Calculated properties

Within r2SCAN, Al2ZnRh4Fe in P4/mmm, No. 123 is found to have a worst-axis ρ_0λ of 25.7 ×10⁻¹⁶ Ω m² and a current spin polarisation P of 45 %.